At the DFT (r2SCAN) level, Li₂MgIn (space group Fm-3m) shows a unit-cell volume of 297.4 Å³ and a number of formula units Z of 4.

According to DFT (PBEsol), GaPO4 (space group I-4) has a unit-cell volume of 180.8 Å³ and a number of formula units Z of 2.

At the DFT (PBEsol) level, tetragonal TlS (space group I4/mcm) shows a unit-cell volume of 404.6 Å³, a number of atoms in the cell of 16 and a volume per atom of 25.29 Å³.

At the DFT (r2SCAN) level, MnPd4Zn3 (space group Pmmm) shows a unit-cell volume of 113.5 Å³ and a number of atoms in the cell of 8.

According to r2SCAN+rVV10, CuTiO₂(SeO₃) (space group P2₁/c) has a unit-cell volume (32 atoms) of 392.0 Å³ and a volume per atom of 12.25 Å³.

According to PET-OMAD-S (machine-learned potential), TaW₂Ru (space group F-43m) has a unit-cell volume of 249.4 Å³ and a number of atoms in the cell of 16.

According to MACE-MPA-0+D3(BJ) (machine-learned potential), VSnS4 (space group P3m1) has a unit-cell volume of 118.0 Å³ and a number of atoms in the cell of 6.

According to PET-OMAD-S (machine-learned potential), PdTeO4 (space group C2/c) has a unit-cell volume of 395.1 Å³ and a number of formula units Z of 4.

According to DFT (PBEsol), Cu₃MnO₄ (space group Cmmm) has a unit-cell volume of 157.5 Å³ and a number of atoms in the cell of 16.

At the SevenNet-l3i5 (machine-learned potential) level, NaLaHf₂O₆ (space group R3) shows a unit-cell volume (hexagonal axes) of 405.7 Å³ and a number of atoms in the cell of 30.

At the r2SCAN+rVV10 level, Ba₂HgThS₅ (space group Cmc2₁) shows a unit-cell volume of 982.1 Å³ and a number of atoms in the cell of 36.

At the DFT (r2SCAN) level, La₂SnO₅ (space group Pbam) shows a unit-cell volume (16 atoms) of 217.9 Å³.

According to r2SCAN+rVV10, SrNiAuZn (space group R3m) has a unit-cell volume (hexagonal axes) of 253.3 Å³ and a number of atoms in the cell of 12.

According to AM05, HfNi₄Au (space group F-43m) has a unit-cell volume of 301.8 Å³ and a number of formula units Z of 4.

At the DFT (PBEsol) level, ScAlO3 (space group R-3c) shows a unit-cell volume (hexagonal axes) of 283.5 Å³, a number of atoms in the cell of 30 and a volume per atom of 9.450 Å³.

According to DFT (r2SCAN), B20 TcSi has a unit-cell volume of 106.8 Å³, a number of atoms in the cell of 8 and a volume per atom of 13.35 Å³.